Computed values

Task: estimate the HSE06 + spin-orbit coupling result for hole transport in Rb2Sn2O3 (R-3m, rhombohedral).
Answer: maximum PF/τ at 300 K 2.0 ×10¹⁰ W/(m K² s), maximum PF/τ at 600 K 5.4 ×10¹⁰ W/(m K² s) and maximum PF/τ at 900 K 9.6 ×10¹⁰ W/(m K² s)

Task: estimate the HSE06 + spin-orbit coupling result for n-type conduction in SNAS (Sr3Al3NbSi2O14) (remark: The electrons are so heavy that they may hop rather than move in bands, which the calculation assumes).
Answer: maximum PF/τ at 300 K 16 ×10¹⁰ W/(m K² s), maximum PF/τ at 600 K 14 ×10¹⁰ W/(m K² s) and maximum PF/τ at 900 K 12 ×10¹⁰ W/(m K² s)